A vacancy on the nitrogen sublattice in monoclinic La4N2Se3 [C2/c, monoclinic] was studied in r²SCAN+rVV10 with HSE06 band edges (remark: further charges may be stable), where its unpaired electron number in the q = +3 state equals 0.00, its unpaired electron number in the q = +2 state equals 1 and its unpaired electron number in the q = +1 state equals 0.00.

Within r²SCAN with HSE06 band edges, Al vacancy in YAG (Y3Al5O12) [Ia-3d] (site 24d at 0.38 0 0.25) is found to have an unpaired electron number in the q = -2 state of 1 and an unpaired electron number in the q = -3 state of 0.00.

Within r²SCAN with HSE06 band edges, Fe on Sn's site in In2SnO5 [Cmcm] (remark: further charges may be stable) is found to have an unpaired electron number in the q = +1 state of 3, an unpaired electron number in the q = 0 state of 4 and an unpaired electron number in the q = -1 state of 5.

Hydrogen at an interstitial site in 2H-MoTe2 [P6_3/mmc, hexagonal] was studied in r²SCAN+rVV10 with HSE06 band edges, where its unpaired electron number in the q = +1 state equals 0.00 and its unpaired electron number in the q = 0 state equals 1.

Within r²SCAN+rVV10 with HSE06 band edges, a nitrogen substitutional on phosphorus in hexagonal SrCaP2 [P-62m, hexagonal] (4h site at (1/3, 2/3, 0.31)) (remark: further charges may be stable) is found to have an unpaired electron number in the q = +1 state of 1 and an unpaired electron number in the q = 0 state of 0.00.

Within r²SCAN with HSE06 band edges, a niobium substitutional on molybdenum in orthorhombic Al2Mo3O12 (Wyckoff 8d, x = 0.15, y = 0.1, z = 0.38) is found to have an unpaired electron number in the q = +2 state of 1, an unpaired electron number in the q = +1 state of 0.00, an unpaired electron number in the q = 0 state of 1 and an unpaired electron number in the q = -1 state of 0.00.

Within r²SCAN with HSE06 band edges, rhodium on the lanthanum site in orthorhombic LaRhO3 is found to have an unpaired electron number in the q = 0 state of 0.00 and an unpaired electron number in the q = -1 state of 1.

Within r²SCAN with HSE06 band edges, carbon on the oxygen site in orthorhombic Al4CO4 [Cmc2_1, orthorhombic] (position 4a, x/a = 0, y/b = 0.2, z/c = 0.84) is found to have an unpaired electron number in the q = +4 state of 0.00, an unpaired electron number in the q = +3 state of 1, an unpaired electron number in the q = +2 state of 0.00, an unpaired electron number in the q = +1 state of 1, an unpaired electron number in the q = 0 state of 0.00 and an unpaired electron number in the q = -1 state of 1.

Within r²SCAN with HSE06 band edges, a fluorine substitutional on oxygen in rhombohedral K2Cd(SeO3)2 [R-3m, rhombohedral] is found to have an unpaired electron number in the q = +1 state of 0.00, an unpaired electron number in the q = 0 state of 1 and an unpaired electron number in the q = -1 state of 0.00.

Selenium on the zinc site in rhombohedral CdZnSe2 [R3m, rhombohedral] was studied in r²SCAN+rVV10 with HSE06 band edges, where its unpaired electron number in the q = +1 state equals 1, its unpaired electron number in the q = 0 state equals 0.00, its unpaired electron number in the q = -1 state equals 1 and its unpaired electron number in the q = -2 state equals 0.00.

An ytterbium substitutional on germanium in tetragonal GeS2 [P4_2/nmc, tetragonal] was studied in r²SCAN+rVV10 with HSE06 band edges (remark: further charges may be stable), where its unpaired electron number in the q = 0 state equals 2, its unpaired electron number in the q = -1 state equals 1 and its unpaired electron number in the q = -2 state equals 0.00.

Within r²SCAN+rVV10 with HSE06 band edges, hydrogen at an interstitial site in triclinic GaSe2 [P1, triclinic] is found to have an unpaired electron number in the q = +1 state of 0.00, an unpaired electron number in the q = 0 state of 1 and an unpaired electron number in the q = -1 state of 0.00.

A tin substitutional on indium in tetragonal Ba4In2Te2Se5 [P4/mbm, tetragonal] was studied in r²SCAN+rVV10 with HSE06 band edges, where its unpaired electron number in the q = +1 state equals 0.00, its unpaired electron number in the q = 0 state equals 1 and its unpaired electron number in the q = -1 state equals 0.00.

Mg on In's site in In2AlN3 [Cmc21] was studied in r²SCAN with HSE06 band edges (remark: further charges may be stable), where its unpaired electron number in the q = 0 state equals 1 and its unpaired electron number in the q = -1 state equals 0.00.

A nitrogen substitutional on oxygen in triclinic Ag2W2O7 [P-1, triclinic] (atomic position 2i: 0.11, 0.14, 1.0) was studied in r²SCAN with HSE06 band edges, where its unpaired electron number in the q = 0 state equals 1 and its unpaired electron number in the q = -1 state equals 0.00.

Within r²SCAN+rVV10 with HSE06 band edges, an aluminum interstitial in orthorhombic Sr3AlP3 [Cmce, orthorhombic] is found to have an unpaired electron number in the q = +3 state of 0.00, an unpaired electron number in the q = +2 state of 1 and an unpaired electron number in the q = +1 state of 0.00.